Computed values

Q: What does r2SCAN shifted to the HSE06 gap give for Ge1 In2 S4 in No. 12?
A: The computed absorption onset relative to the band gap is 0.70 eV, the energy at which direct absorption first reaches 10 per micrometre is 1.96 eV, the direct optical absorption coefficient α at λ = 589 nm is 15 per μm and the ideal solar cell efficiency for a 0.5 μm thick absorber with direct absorption only is 15.0 %.

Q: What does r2SCAN+rVV10 shifted to the HSE06 gap give for AcMgPbI in R-3m?
A: The computed absorption onset relative to the band gap is 0.35 eV, the energy at which direct absorption first reaches 10 per micrometre is 1.79 eV, the direct optical absorption coefficient α at λ = 589 nm is 19 per μm and the ideal solar cell efficiency for a 0.5 μm thick absorber with direct absorption only is 21.8 %.